La2Pd2GeBi in P-6m2 / DFT (r2SCAN) / volume: 25.2 Å³ per atom
LiTi2O4 in P2/m / r2SCAN+U (remark: has imaginary modes; may be too low, without LO-TO splitting) / highest phonon frequency: 660 cm-1
Y2Fe2Cl in P6_3/mmc / DFT (r2SCAN) / formation energy: -0.66 eV per atom
film of Pm-3m CoAl(110) on Fm-3m Ba2MgWO6(110) / r2SCAN+rVV10 with HSE06 band edges (remark: this method failed a lab check: a barrier's change between two metals on one substrate) / electron barrier: 0.25 eV / hole barrier: 4.04 eV
Sc3CoGa3Ge2 in P-62m / DFT (r2SCAN) / shear modulus: 77.0 GPa / Young's modulus: 186 GPa / Poisson ratio: 0.21 / density: 6.08 g/cm³ / hydrostatic bulk modulus: 107 GPa / universal anisotropy index: 0.16
MgZnMn4S8 in I-4m2 / DFT (r2SCAN) (remark: elastically unstable) / elastic constant (C11): 127 GPa / elastic constant (C12): 45.5 GPa / elastic constant (C13): 61.7 GPa / elastic constant (C33): 98.8 GPa / elastic constant (C44): 38.3 GPa / elastic constant (C66): -42.4 GPa
SrZn2WN4 in I-42m, conduction electrons / r2SCAN + SOC / Seebeck coefficient at 900 K (doping 1e+18 per cm³): -645 μV/K / Seebeck coefficient at 900 K (doping 1e+19 per cm³): -448 μV/K / Seebeck coefficient at 900 K (doping 1e+20 per cm³): -260 μV/K / Seebeck coefficient at 900 K (doping 1e+21 per cm³): -113 μV/K
La4SbAsSe2 in P2/m / r2SCAN+rVV10 / interband ε2 (0.5 eV): 7.4 / interband ε2 (0.75 eV): 2.8 / interband ε2 (1 eV): 1.2 / interband ε2 (1.25 eV): 0.71 / interband ε2 (1.5 eV): 0.59 / interband ε2 (2 eV): 3.3
B2 rhodium aluminide, (111) biaxial strain, ε = +1% / DFT (LDA) / lowest optical phonon at the zone centre (negative if imaginary): 277.3 cm⁻¹
WMoSi2C4 in P3m1, -1% uniaxial strain along [0001] / hybrid DFT (HSE06) / volume: 11.3 Å³ per atom
V3W3Sn2 in R32 / DFT (r2SCAN) / resistivity times mean free path along worst axis: 20.3 ×10⁻¹⁶ Ω m²
SrSn3O4 in P-62c / DFT (r2SCAN) / refractive indices for light polarised (across c): 2.371 / refractive indices for light polarised (along c): 2.464
ZrNiGe2 in P4/nmm / DFT (PBEsol) / lowest optical phonon at the zone centre (negative if imaginary): 99.59 cm⁻¹ / resistivity from phonons at 300 K (in the basal plane): 21.63 μΩ cm / resistivity from phonons at 300 K (along c): 40.85 μΩ cm / electron-phonon coupling constant λ: 0.317 / electrons' mean free path at 300 K: 6.050 nm
Ag2BiCl6 in P42/mnm / r2SCAN+rVV10 / states at the Fermi level: 0.47 per eV per atom
P6_3/mmc PtSb(10-10)/Pnma NaMgF3(010) / r2SCAN+rVV10 (remark: this method failed a lab check: work of separation) / work of separation: 0.26 J/m²
Cs2Ba3(P2O7)2 in P2_12_12_1 / optB88-vdW / formation energy: -2.81 eV per atom
Zr3Ir2PdZnIn2 in Amm2 / DFT (r2SCAN) / shear modulus: 53.1 GPa / Young's modulus: 142 GPa / Poisson ratio: 0.34 / density: 10.6 g/cm³ / hydrostatic bulk modulus: 143 GPa / universal anisotropy index: 1.6
LaCuAl2Ga in I4mm, +3% (001) biaxial strain, out-of-plane dimension fixed / DFT (PBEsol) / density of states within about 0.2 eV of the Fermi level: 0.307 states/eV per atom / energy relative to the unstrained cell: 19.37 meV/atom / mean in-plane stress, positive in tension: 5.156 GPa
In3Ga3N5As in P3m1 / PET-OMat-S (machine-learned potential) / formation energy: -0.11 eV per atom
Pd7P2Te in I4/mmm / DFT (r2SCAN) / permittivity at 633 nm (ε1): -2.3 / permittivity at 633 nm (ε2): 12
MnAuGa in P-6m2 / DFT (r2SCAN) / elastic constant (C11): 192 GPa / elastic constant (C12): 127 GPa / elastic constant (C13): 52.3 GPa / elastic constant (C33): 131 GPa / elastic constant (C44): 26.0 GPa
Ti3Cu4Si2 in P-62m / MACE-MPA-0 (machine-learned potential) / lowest optical phonon at the zone centre (negative if imaginary): 120.0 cm⁻¹
NiH6I2 in C2/m / r2SCAN+rVV10 / quadrupole coupling size (I): 849 MHz / highest NQR line (I): 254 MHz
MnP-type PdSi in Pnma / DFT (r2SCAN) / resistivity at 300 K of a square wire 8 nm wide in r2SCAN, with any correction for spin-orbit coupling: 20.4 μΩ cm / Drude lifetime of the electrons at 300 K in r2SCAN, with any correction for spin-orbit coupling: 11.0 fs / phonon-limited resistivity at 77 K by Ziman's formula in r2SCAN, with any correction for spin-orbit coupling: 2.36 μΩ cm / plasma energy in r2SCAN, with any correction for spin-orbit coupling: 5.47 eV / rise of the phonon-limited resistivity with temperature at 300 K in r2SCAN, with any correction for spin-orbit coupling: 0.367 % per K / ratio of the highest to the lowest resistivity by direction: 1.39